compound	symmetry	method	resistivity–mean free path product along the worst axis [×10⁻¹⁶ Ω m²]
Ta$_3$Ni$_4$Si$_4$	Immm, No. 71	r2SCAN meta-GGA	21.0
SrAg$_2$Al$_{10}$	Fmmm, No. 69	r2SCAN meta-GGA	17.9